Sr₃Cu₂Si₃ (strontium copper silicide) in Amm2, #38 | r²SCAN (remark: the magnetic order is undecided) | magnetic moment: 0.47 μB per formula unit